{"compound": "WPt8", "space_group": "I4/mmm, No. 139", "method": "r2SCAN", "N(EF) with SOC [per eV per atom]": 0.84, "cohesion energy calculated with SO coupling [eV/atom]": 5.61}